Sc4FeAg3 (P4/mmm) / DFT (r2SCAN) / resistivity times mean free path along worst axis: 16.5 ×10⁻¹⁶ Ω m² / spin polarisation of current: 28 %
Sr₂MgIrO₆ (Fm3̄m, #225) / r²SCAN + spin-orbit coupling / magnetic anisotropy constant: 5.71 MJ/m³ / magnetic anisotropy energy: 4.4 meV per magnetic atom
K2PuO4(O2) (C2/m) / DFT (r2SCAN) / mean electron mass: 34.00 m_e
GdPdBi (F4̄3m, #216) / r²SCAN + spin-orbit coupling / orbital moments (spins along [1 −1 1], Pd): 0.005 μB / orbital moments (spins along [110], Pd): 0.002 μB
PdNb2S6 (C2/m), Cl substituting for S (site 1 of 3), 16.7% Cl / r²SCAN+SOC / density of states within about 0.4 eV of the Fermi level: 0.325 states/eV per atom
Mg₁₄MnAl (Amm2, #38) / DFT (r2SCAN) / field gradient Vzz (Mn): -0.40 ×10²¹ V/m² / field gradient's asymmetry (Mn): 0.76 / quadrupole coupling size (Mn): 3.19 MHz / highest NQR line (Mn): 0.878 MHz / field gradient Vzz (Al): -0.37 ×10²¹ V/m² / field gradient's asymmetry (Al): 0.35
Pnna BiTaO₄(010) deposited on Pnma YScO₃(110) / r²SCAN+rVV10 / work of separation: 1.31 J/m² / shortest distance across: 2.19 Å / interface dipole: 0.17 eV
SrEuTe₂ (R3̄m, #166) / r²SCAN+rVV10 / magnetisation: 0.57 T / spin polarisation at Fermi level: 100 %